First-principles data

PbIn<sub>2</sub>CrF<sub>8</sub> (P-1) by r²SCAN+U → effective electron mass at 12° to the c direction 0.44 m₀, electron effective mass m<sub>e</sub>* at 7° from a 1.0 m₀, electron effective mass at 14° from the normal to the ac plane 1.5 m₀